Simulation summary

r2SCAN gives hexagonal titanium germanide Ti2Ge [P-62m, no. 189] a formation enthalpy of -0.67 eV/atom. HSE06 predicts that tetragonal Mg3Pb2Ca2Tl2Ge4S16 [I-42d, no. 122] has a formation enthalpy of -0.94 eV/atom. r2SCAN predicts that Cu3GeSe2S2 [C2] has a formation enthalpy of -0.37 eV/atom. SevenNet-l3i5 (machine-learned potential) gives tetragonal Ti-Co-Pd compound Ti6CoPd [I4/mmm, no. 139] (remark: doubtful: it relaxed to a cell whose proportions differ from the given one's by over 8%) a formation enthalpy of -0.27 eV/atom. r2SCAN gives orthorhombic KBePO4 (potassium beryllium phosphate) [Pna2_1, no. 33] a formation enthalpy of -2.70 eV/atom. PBEsol gives hexagonal V-Pt-Ga compound VPtGa [P-62m, no. 189] a formation enthalpy of -0.45 eV/atom. r2SCAN gives Fe5C2 [C2/c] a formation enthalpy of 0.17 eV/atom. r²SCAN+rVV10 gives triclinic UTl2Sb2S6 [P-1, no. 2] a formation enthalpy of -0.75 eV/atom. PET-OMat-S (machine-learned potential) gives Ni3PtTiSi3 [Cmm2] a formation enthalpy of -0.43 eV/atom. PBEsol predicts that P2O5 [C2/c] has a formation enthalpy of -2.00 eV/atom. Experiment gives P2O5 (phase not stated) a formation enthalpy of -2.29 eV/atom (298 K). r2SCAN gives orthorhombic vanadium manganese boride VMnB2 [Amm2, no. 38] a formation enthalpy of -0.64 eV/atom. vdW-DF-cx gives Cu2Al2Te3Se [C2] (remark: doubtful: it includes the strain energy of another functional's geometry) a formation enthalpy of -0.35 eV/atom. r²SCAN+U+rVV10 predicts that PbVBr4 [C2/m] has a formation enthalpy of -1.08 eV/atom. r²SCAN+rVV10 predicts that hexagonal ordered W0.25Mo0.75Te0.5S1.5 [P-6m2, no. 187] has a formation enthalpy of -0.74 eV/atom. r2SCAN predicts that monoclinic B2O3 (diboron trioxide) [Cc, no. 9] has a formation enthalpy of -2.51 eV/atom. When B2O3 (phase not stated) is measured, the formation enthalpy is -302 kcal/mol (298 K, crystalline). HSE06 gives monoclinic niobium selenide Nb2Se5 [C2/c, no. 15] a formation enthalpy of -0.60 eV/atom. r2SCAN gives monoclinic strontium lanthanum nickel hydride SrLaNiH5 [P2_1/m, no. 11] a formation enthalpy of -0.60 eV/atom. r²SCAN+rVV10 gives orthorhombic francium copper hafnium selenide Fr2Cu2HfSe4 [C222, no. 21] a formation enthalpy of -1.13 eV/atom. r²SCAN+rVV10 gives Cu3WSe5 [P-3] a formation enthalpy of -0.29 eV/atom. r²SCAN+rVV10 gives monoclinic cesium silver zirconium telluride CsAgZrTe3 [P2_1/m, no. 11] a formation enthalpy of -0.97 eV/atom. r2SCAN gives SrMgAg5 [I-4m2] a formation enthalpy of -0.20 eV/atom. revTPSS gives orthorhombic ordered Sn0.25Ge0.75 [Cmcm, no. 63] (remark: doubtful: it includes the strain energy of another functional's geometry) a formation enthalpy of 0.03 eV/atom. r²SCAN+rVV10 gives monoclinic ordered CsSn0.5Ge0.5Te2 [C2, no. 5] a formation enthalpy of -0.64 eV/atom. LDA gives tetragonal Ti-In compound Ti8In [I4/mmm, no. 139] (remark: doubtful: it includes the strain energy of another functional's geometry) a formation enthalpy of -0.04 eV/atom.